r2SCAN+rVV10 gives iron chloride (FeCl$_2$) (P$\bar{6}$m2) a formation enthalpy of -1.03 eV atom⁻¹. Experiment gives FeCl2 (R-3m) a formation enthalpy of -342.3 kJ/mol, or -1.183 eV/atom (298 K).
r2SCAN+rVV10 gives KFe2F6 (P-31m) a formation enthalpy of -2.68 eV atom⁻¹.
r2SCAN gives AgPS$_4$Zn (Pna2$_1$) a formation enthalpy of -0.47 eV atom⁻¹.
r2SCAN predicts that potassium bismuth molybdenum oxide (K$_5$BiMoO$_4$) (P$\bar{4}$2m) has a formation enthalpy of -1.59 eV atom⁻¹.
PBE predicts that Mn4RuPt3 (I4/mmm) has a formation enthalpy of -0.32 eV atom⁻¹.
LDA predicts that TiNbC2 (R-3m) (remark: doubtful: it includes the strain energy of another functional's geometry) has a formation enthalpy of -0.81 eV atom⁻¹.
r2SCAN gives lanthanum platinum germanide (LaPtGe) (Amm2) a formation enthalpy of -1.19 eV atom⁻¹.
r2SCAN predicts that Al$_3$N$_2$P (P3m1) has a formation enthalpy of -0.99 eV atom⁻¹.
r2SCAN+U+rVV10 gives zinc molybdenum chloride (ZnMoCl$_4$) (Cm) a formation enthalpy of -1.16 eV atom⁻¹.
SCAN predicts that hafnium scandium nitride (HfSc$_3$N$_4$) (Pm$\bar{3}$m) (remark: doubtful: it includes the strain energy of another functional's geometry) has a formation enthalpy of -2.23 eV atom⁻¹.
r2SCAN+D4 predicts that Nb2NF7 (C2/m) has a formation enthalpy of -2.98 eV atom⁻¹.
r2SCAN predicts that TlSnSbSe3 (P63) has a formation enthalpy of -0.38 eV atom⁻¹.
PBEsol predicts that HfGe2SiO8 (Pm) has a formation enthalpy of -2.36 eV atom⁻¹.
r2SCAN predicts that cesium zinc antimonide (CsZnSb$_2$) (P2$_1$/c) has a formation enthalpy of -0.37 eV atom⁻¹.
r2SCAN gives α-ThSi2-type LaSi2 (I41/amd) a formation enthalpy of -0.70 eV atom⁻¹. Experimentally, LaSi2 (I41/amd) has a formation enthalpy of -183 kJ/mol, or -0.633 eV/atom (298 K).
r2SCAN+rVV10 predicts that ScRu2Sb (Fm-3m) has a formation enthalpy of -0.67 eV atom⁻¹.
PET-OMat-S+D3(BJ) (machine-learned potential) predicts that scandium carbide (Sc$_4$C$_3$) (R$\bar{3}$m) has a formation enthalpy of -0.38 eV atom⁻¹.
HSE06 predicts that Rb2HfO2F2 (I4/mmm) has a formation enthalpy of -3.06 eV atom⁻¹.
revPBE predicts that lanthanum iridium silicide (LaIrSi$_3$) (I4mm) (remark: doubtful: it includes the strain energy of another functional's geometry) has a formation enthalpy of -0.82 eV atom⁻¹.
PBEsol gives C$_7$Ge (P$\bar{4}$3m) a formation enthalpy of 0.68 eV atom⁻¹.
r2SCAN predicts that rubidium scandium titanium oxide (RbScTiO$_4$) (I$\bar{4}$) has a formation enthalpy of -3.12 eV atom⁻¹.
PBE gives B$_2$CeS (P4/mmm) a formation enthalpy of -0.97 eV atom⁻¹.
r2SCAN+rVV10 predicts that thallium zinc selenide (Tl$_2$Zn$_3$Se$_4$) (Amm2) has a formation enthalpy of -0.65 eV atom⁻¹.
PBE gives titanium indium nitride (TiIn$_3$N$_4$) (Pm$\bar{3}$m) (remark: doubtful: it includes the strain energy of another functional's geometry) a formation enthalpy of 0.06 eV atom⁻¹.
r2SCAN gives H$_6$IrP$_3$ (P$\bar{3}$1m) a formation enthalpy of -0.27 eV atom⁻¹.
PBE gives cesium hafnium telluride (Cs$_2$HfTe$_3$) (C2/m) (non-spin-polarized) a formation enthalpy of -1.00 eV atom⁻¹.
PBE+D3(BJ) gives orthorhombic S$_2$Si (Ibam) a formation enthalpy of -0.74 eV atom⁻¹. In experiments on it, the formation enthalpy is -250.6 kJ/mol (298 K).
vdW-DF predicts that Ge$_2$N$_2$O (Cmc2$_1$) has a formation enthalpy of -0.46 eV atom⁻¹.
PBE gives Ti$_2$Mg intermetallic (P6$_3$/mmc) (remark: doubtful: it includes the strain energy of another functional's geometry) a formation enthalpy of 0.29 eV atom⁻¹.
r2SCAN predicts that lithium cobalt oxide (Li$_2$CoO$_2$) (P$\bar{4}$m2) has a formation enthalpy of -1.61 eV atom⁻¹.
r2SCAN gives C$_2$SiTa (P3m1) a formation enthalpy of 0.00 eV atom⁻¹.
r2SCAN predicts that Ba$_2$Sr$_2$Tl intermetallic (I4/mmm) has a formation enthalpy of -0.22 eV atom⁻¹.